DFT results

1. monoclinic AlNbO<sub>4</sub>, hole transport: HSE06 + spin-orbit coupling thermoelectric power (TEP) at 900 K with doping of 1e+18 per cubic centimetre 855 μV K⁻¹, thermoelectric power (TEP) at 900 K with doping of 1e+19 per cubic centimetre 657 μV K⁻¹, thermoelectric power (TEP) at 900 K with doping of 1e+20 per cubic centimetre 459 μV K⁻¹, thermoelectric power (TEP) at 900 K with doping of 1e+21 per cubic centimetre 263 μV K⁻¹
2. B<sub>6</sub>Cr<sub>2</sub>Th (Immm), electron transport: r²SCAN + spin-orbit coupling (remark: The undoped crystal's own electrons and holes change the coefficient by 10 μV/K or more up to 10²¹ per cm³ at 300 K, up to 10²¹ at 600 K and up to 10²¹ at 900 K, and the second set's often at heavier doping and lower temperature too. Those values, of which some even have their sign reversed, hang on the overlap, and on giving electrons and holes the same relaxation time. r2SCAN can close a real gap) thermoelectric power (TEP) at 900 K with doping of 1e+18 per cubic centimetre 15 μV K⁻¹, thermoelectric power (TEP) at 900 K with doping of 1e+19 per cubic centimetre 15 μV K⁻¹, thermoelectric power (TEP) at 900 K with doping of 1e+20 per cubic centimetre 15 μV K⁻¹, thermoelectric power (TEP) at 900 K with doping of 1e+21 per cubic centimetre 12 μV K⁻¹
3. Ba<sub>2</sub>CaN<sub>4</sub>W (Fddd), electron transport: HSE06 + spin-orbit coupling thermoelectric power (TEP) at 900 K with doping of 1e+18 per cubic centimetre -720 μV K⁻¹, thermoelectric power (TEP) at 900 K with doping of 1e+19 per cubic centimetre -522 μV K⁻¹, thermoelectric power (TEP) at 900 K with doping of 1e+20 per cubic centimetre -325 μV K⁻¹, thermoelectric power (TEP) at 900 K with doping of 1e+21 per cubic centimetre -135 μV K⁻¹
4. Mg4ZrN4 (P-1), holes: HSE06 + spin-orbit coupling thermoelectric power (TEP) at 900 K with doping of 1e+18 per cubic centimetre 797 μV K⁻¹, thermoelectric power (TEP) at 900 K with doping of 1e+19 per cubic centimetre 598 μV K⁻¹, thermoelectric power (TEP) at 900 K with doping of 1e+20 per cubic centimetre 401 μV K⁻¹, thermoelectric power (TEP) at 900 K with doping of 1e+21 per cubic centimetre 208 μV K⁻¹